Simulation summary

When tetragonal ordered Cd$_{0.5}$Zn$_{0.5}$Te (space group P-4m2, No. 115) is calculated with r2SCAN with spin–orbit coupling, the σ/τ at zero doping and T = 600 K is 3.6e-05 ×10¹⁸ per Ω m s and the σ/τ at zero doping and T = 900 K is 0.0029 ×10¹⁸ per Ω m s. We ran DFT-HSE06 on BaAcTcN4 (space group P21/m) and found that its calculated VBM–CBM gap is 2.78 eV. When Hf2SiN4 (space group P-3m1) (on the lattice of Hf2CN4) is calculated with DFT-PBEsol, the near-Fermi-level density of states (DOS, window half-width ≈ 0.2 eV) is 0.126 states/eV per atom. When rhombohedral InGeTe$_{2}$ (space group R-3m, No. 166) (+3% biaxial strain in the (0001) plane, other dimensions held) is calculated with DFT-HSE06, the wavenumber of the lowest-lying optical phonon at the Brillouin zone centre (negative if imaginary) is -47.00 cm⁻¹. We ran DFT-r2SCAN on orthorhombic AgLaSrSi$_{3}$ (space group Fmmm, No. 69) and found that its volume-specific absorption cross-section σ$_{abs}$/V of a small sphere in H₂O (400–700 nm) is 12 μm²/μm³ and its volume-specific absorption cross-section σ$_{abs}$/V of a small sphere in H₂O (700–1350 nm) is 6.4 μm²/μm³. When rhombohedral IrTi$_{2}$N (space group R-3m, No. 166) is calculated with PET-OMat-S (machine-learned potential), the bulk modulus is 231 GPa. When p-type conduction in trigonal PtLaSbO$_{6}$ (space group P312, No. 149) is calculated with r2SCAN with spin–orbit coupling (remark: The holes are so heavy that they may hop rather than move in bands, which the calculation assumes), the (S²σ/τ)_max at room temperature is 12 ×10¹⁰ W/(m K² s), the (S²σ/τ)_max at T = 600 K is 13 ×10¹⁰ W/(m K² s) and the (S²σ/τ)_max at T = 900 K is 12 ×10¹⁰ W/(m K² s). We ran r2SCAN+rVV10 on triclinic C$_{10}$H$_{16}$Br$_{3}$HgN (space group P-1, No. 2) and found that its enthalpy of formation is -0.18 eV/atom.